DFT results

Q: What does CHGNet 0.3.0 (machine-learned potential) give for Ca2CuO3 [Immm] (+2% biaxial strain in the (100) plane)?
A: The lowest optical phonon at the zone centre (negative if imaginary) is 120.8 cm⁻¹.

Task: estimate the r2SCAN result for CaMg3Ga [P21/m].
Answer: calculated band gap 0.00 eV

Task: estimate the CCSD(T) embedded in RPA+ result for migration of the Co interstitial in garnet YAG (net charge 0, unpaired electrons: 1) (remark: The program warned of embedding_open_shell_cut; this method missed its lab check).
Answer: migration barrier (in all three dimensions) 0.29 eV

Q: What does r2SCAN+rVV10 give for silicon monotelluride (SiTe) [R-3m]?
A: The energy of formation is 0.05 eV per atom.

Q: What does r2SCAN give for the (0001) surface of CaAl2Ge2 [P-3m1] (ending in half a plane of Ca over Ge)?
A: The outer atoms move out from slab middle (Ca) is -0.43 Å.

Q: What does r2SCAN+rVV10 give for Th2PuSe3 [P-3m1]?
A: The plasma frequency is 2.70 eV, the rms Fermi velocity is 3.25 ×10⁵ m/s, the resistivity times mean free path is 24.1 ×10⁻¹⁶ Ω m², the lowest plasma frequency is 2.35 eV, the highest plasma frequency is 2.86 eV and the resistivity times mean free path along best axis is 23.4 ×10⁻¹⁶ Ω m².

Task: estimate the r2SCAN+U result for Mn3VSb2(PO4)6 [R3].
Answer: mean Bader charge (Mn) 1.80 e, mean Bader charge (V) 2.34 e, mean Bader charge (Sb) 2.12 e, mean Bader charge (P) 3.89 e and mean Bader charge (O) -1.47 e

Task: estimate the r2SCAN+U+rVV10 result for CsSrCrCl6 [P312].
Answer: energy of formation -2.05 eV per atom

Task: estimate the r2SCAN+D3 result for tetragonal tungsten monoboride.
Answer: isotropic shear modulus 229 GPa, isotropic Young's modulus 569 GPa, isotropic Poisson's ratio 0.244, elastic constant C11 614 GPa, elastic constant C12 247 GPa and elastic constant C13 244 GPa
Measurements on WB (β, orthorhombic Bf CrB-type, Cmcm) find a Young's modulus of 608 GPa.

Q: What does HSE06 give for Sn2AsS [R-3m]?
A: The energy of formation is -0.13 eV per atom.

Task: estimate the G0W0 with the Bethe-Salpeter equation (from r2SCAN) result for beta-lithium aluminum oxide (remark: estimated for the indirect exciton, with the direct one at 7.86 eV).
Answer: calculated optical gap by G0W0 and the Bethe-Salpeter equation 7.64 eV

Task: estimate the r2SCAN+rVV10 result for the Hg3TeS2(010) surface [Imm2].
Answer: surface energy 0.30 J/m²

Task: estimate the r2SCAN result for NbMnAs2 [Pnma].
Answer: states at the Fermi level per eV per atom of its element (Nb 4d) 0.39, states at the Fermi level per eV per atom of its element (Mn 3d) 0.38, states at the Fermi level per eV per atom of its element (As 4s) 0.012 and states at the Fermi level per eV per atom of its element (As 4p) 0.087

Task: estimate the r2SCAN + spin-orbit coupling result for ScAlCO [P63mc].
Answer: undoped carriers of each sign (900 K) 2.4e+16 per cm³

Q: What does r2SCAN give for Sc2RuPt [P4/mmm]?
A: The absorption of a small sphere in water (400 to 700 nm) is 19 μm²/μm³ and the absorption of a small sphere in water (700 to 1350 nm) is 4.4 μm²/μm³.

Task: estimate the r2SCAN result for NiPdSb [P4/nmm] (remark: elastically unstable).
Answer: elastic constant (C11) 164 GPa, elastic constant (C12) 111 GPa, elastic constant (C13) 115 GPa, elastic constant (C33) 222 GPa, elastic constant (C44) -31.8 GPa and elastic constant (C66) 34.0 GPa

Q: What does r2SCAN give for Zr2Zn2In [Cmmm]?
A: The field gradient Vzz (Zr) is -7.96 ×10²¹ V/m², the field gradient's asymmetry (Zr) is 0.37, the quadrupole coupling size (Zr) is 33.9 MHz, the highest NQR line (Zr) is 9.91 MHz, the field gradient Vzz (Zn) is 2.97 ×10²¹ V/m² and the field gradient's asymmetry (Zn) is 0.93.

Q: What does r2SCAN + spin-orbit coupling give for ScWFe4 [F-43m]?
A: The spin magnetisation is 1.13 T.

Task: estimate the r2SCAN result for SrPtRuO6 [P312] (absolute temperature 300 K).
Answer: frequency below which heat is carried in 100 nm grains (50%) 69 cm-1 and frequency below which heat is carried in 100 nm grains (90%) 160 cm-1

Task: estimate the LDA result for Al4SeS3Cl4 [P3m1].
Answer: energy of formation -1.40 eV per atom

Q: What does r2SCAN give for LaPN2 [C2/c] (absolute temperature 300 K)?
A: The cubic forces at classical thermal displacements percent of harmonic is 17, the four phonon percent of heat carrying phonons scattering is 21 and the tunnelling percent of conductivity is 4.

Q: What does r2SCAN+rVV10 give for CsAgCu2Br4 [I222]?
A: The electron density of states mass is 0.49 m_e, the effective density of conduction states at 300 K is 8.5e+18 per cm³, the distance to the next conduction band is 1.28 eV, the hole mass is 2.0 m_e, the hole density of states mass is 2.0 m_e and the effective density of valence states at 300 K is 6.9e+19 per cm³.

Task: estimate the r2SCAN result for Ti4Ni2O [Fd-3m].
Answer: mean on site force constant (Ti) 169 N/m, mean on site force constant (Ni) 119 N/m and mean on site force constant (O) 190 N/m

Task: estimate the rVV10 result for an atomically thin sheet of Hf3Ti2S10 [C2/m] (2-layer).
Answer: cleavage energy 0.42 J/m²